Task: estimate the HSE result for tetragonal PaLaO4 (space group I4_1/amd).
Answer: computed least direct gap 4.66 eV and density 8.68 g/cm³

Q: What does HSE give for triclinic C12H22Se2Si2 (space group P-1)?
A: The computed least direct gap is 4.62 eV and the computed band gap with spin-orbit coupling is 4.51 eV.

Task: estimate the HSE result for Hg3As4O12I2 (space group C2/c).
Answer: computed least direct gap 2.27 eV and computed band gap with spin-orbit coupling 1.96 eV

Task: estimate the HSE result for orthorhombic Cu3Ca2O5 (space group Cmmm).
Answer: computed least direct gap 3.33 eV